Calculated properties

## LiAuH2 [R-3m]
PBEsol results
volume: 10.1 Å³ per atom

## Ba4Nb2O9 [P-3m1]
r2SCAN results
volume: 16.9 Å³ per atom

## AsBa2GaSn [P21/m, monoclinic], electrons
r2SCAN+SOC results
remark: The undoped crystal's own electrons and holes change the coefficient by 10 μV/K or more up to 10¹⁹ per cm³ at 300 K, up to 10²⁰ at 600 K and up to 10²⁰ at 900 K, and the second set's often at heavier doping and lower temperature too. Those values, of which some even have their sign reversed, hang on the gap, and on giving electrons and holes the same relaxation time. r2SCAN usually makes a gap too narrow. HSE06 gives these bands a gap of 0.22 eV
Seebeck coefficient at 600 K (doping 1e+18 per cm³): 25 μV/K
Seebeck coefficient at 600 K (doping 1e+20 per cm³): -133 μV/K
Seebeck coefficient at 600 K (doping 1e+21 per cm³): -73 μV/K

## T-O4TaY, Ti_Ta center
r2SCAN with HSE06 band edges results
remark: further charges may be stable
transition level above valence band (-1/-2): 5.34 eV
transition level below conduction band (-1/-2): 0.71 eV

## FeZn2 [I4/mmm, tetragonal]
r2SCAN results
energy of formation: -0.01 eV per atom

## Br6Cs2NpRb [P21/c, monoclinic]
r2SCAN+rVV10 results
distance to the next valence band of its spin: 0.00 eV
distance to the valence top of the other spin: 2.27 eV

## InSSb [C2/m, monoclinic]
r2SCAN+rVV10 results
energy above hull: 57 meV/atom
cohesive energy: 3.27 eV/atom
density: 5.05 g/cm³
formation energy with spin-orbit coupling: -0.431 eV/atom

## Bi2Cl8Hg3S2 [C2/m, monoclinic], holes
HSE06+SOC results
highest power factor over relaxation time (300 K): 12 ×10¹⁰ W/(m K² s)
highest power factor over relaxation time (600 K): 15 ×10¹⁰ W/(m K² s)
highest power factor over relaxation time (900 K): 16 ×10¹⁰ W/(m K² s)